Simulation summary

CaLaMg$_2$ (P4/mmm, No. 123) by DFT-r2SCAN -> energy above the ground-state hull 28 meV per atom, cohesive energy E$_c$ 2.45 eV atom⁻¹, density of states at the Fermi energy 0.92 per eV per atom, band value of the electronic specific heat coefficient 8.64 mJ/(mol K²), calculated density 2.98 g/cm3
RuRh3 (P63/mmc), (0001) surface, 4.3 Å film by PBEsol+DMFT -> Sommerfeld coefficient γ 30.256 mJ/(mol K²)